We ran r²SCAN on cubic CdCu4Hf (space group F-43m, no. 216) and found that its volume of the conventional unit cell is 337.2 Å³ and its number of formula units Z is 4.
We ran SCAN+rVV10 on triclinic C42H24N16Te2 (space group P-1, no. 2) and found that its unit cell volume is 971.9 Å³ and its number of atoms in the cell is 84.
We ran r2SCAN+rVV10 on hexagonal PtCa6Te2 (space group P-62m, no. 189) and found that its unit cell volume (Z = 1) is 266.6 Å³.
We ran LDA on B2NP (space group P-4m2) and found that its unit cell volume (4 atoms) is 33.72 Å³.
When tetragonal Al2Co2AuFeTi2 (space group P-4m2, no. 115) is calculated with MS-B86bl (remark: not the ground state; doubtful), the volume of the conventional unit cell is 106.8 Å³, the number of atoms in the cell is 8 and the volume per atom is 13.35 Å³.
When cubic Ra2Ge (space group Fm-3m, no. 225) is calculated with r²SCAN, the unit cell volume is 562.6 Å³ and the number of atoms in the cell is 12.
When rucklidgeite (PbBi2Te4) (space group R-3m) is calculated with rev-vdW-DF2, the cell volume (hexagonal axes) is 724.3 Å³ and the number of atoms in the cell is 21.
We ran r2SCAN+rVV10 on orthorhombic PbAgLiBr4 (space group Imma, no. 74) and found that its unit cell volume is 816.8 Å³ and its number of atoms in the cell is 28.
When face-centered cubic titanium is calculated with rev-vdW-DF2, the unit cell volume (4 atoms) is 67.62 Å³.
We ran PET-OMat-S (machine-learned potential) on 2H delafossite cuprous aluminate and found that its conventional cell volume (Z = 2) is 81.59 Å³.
We ran MACE-MPA-0+D3(BJ) (machine-learned potential) on rhombohedral Y3LaBa3O9 (space group R3, no. 146) and found that its cell volume (hexagonal axes) is 860.9 Å³ and its number of formula units Z is 3.
When tetragonal Ga3BAs4 (space group P-4m2, no. 115) is calculated with r²SCAN, the unit-cell volume (8 atoms) is 162.5 Å³ and the volume per atom is 20.31 Å³.
When orthorhombic PbTlBr3 (space group Cmcm, no. 63) is calculated with r²SCAN, the unit-cell volume is 703.6 Å³, the number of atoms in the cell is 20 and the volume per atom is 35.18 Å³.
We ran GGA-PBEsol on orthorhombic La3SbBi2 (space group Immm, no. 71) and found that its volume of the conventional unit cell is 416.1 Å³ and its number of formula units Z is 2.
We ran r²SCAN on cubic CoReTi2 (space group Fm-3m, no. 225) and found that its volume of the unit cell (Z = 4) is 225.8 Å³ and its volume per atom is 14.11 Å³.
We ran r²SCAN on orthorhombic Ga2SrSe2Te2 (space group Cccm, no. 66) and found that its unit cell volume is 861.2 Å³ and its number of atoms in the cell is 28.